{"compound": "CdZnSn2Sb4", "space_group": "Aem2", "method": "MACE-MPA-0 (machine-learned potential)", "cell volume [Å³]": 1094, "number of formula units Z": 4}
{"compound": "HfZrGe2Si2", "space_group": "C2", "method": "GGA-PBE", "unit cell volume [Å³]": 207.0, "number of formula units Z": 2}
{"compound": "Hf2ZrNi4As4", "space_group": "I-42m", "method": "GGA-PBEsol", "unit cell volume [Å³]": 372.6, "number of formula units Z": 2}
{"compound": "monoclinic MoWS2Se2", "space_group": "Cm, No. 8", "method": "MACE-MPA-0+D3(BJ) (machine-learned potential)", "unit cell volume [Å³]": 228.0, "number of formula units Z": 2}
{"compound": "monoclinic ZrHgAg2S2Te2", "space_group": "C2, No. 5", "method": "r²SCAN", "unit-cell volume (16 atoms) [Å³]": 463.1, "volume per atom [Å³]": 28.94}
{"compound": "rock-salt ScS", "space_group": "Fm-3m", "method": "r2SCAN+rVV10", "unit-cell volume (8 atoms) [Å³]": 140.0}
{"compound": "monoclinic GaIn3SeS3", "space_group": "Pm, No. 6", "method": "HISS+SOC", "unit cell volume [Å³]": 201.7, "number of formula units Z": 1}
{"compound": "tetragonal PbPd2Tb2", "space_group": "P4/mbm, No. 127", "method": "r²SCAN", "unit-cell volume (Z = 2) [Å³]": 224.0}